- Ba2NiScPO3 [P4/nmm], neutral O vacancy: PBEsol change in net spin moment caused by a single vacancy 0.90 μB
- Sr₃SnSeS₃ [#160], neutral Se-site vacancy (V(Se)): r²SCAN change in net spin moment caused by a single vacancy 0.00 μB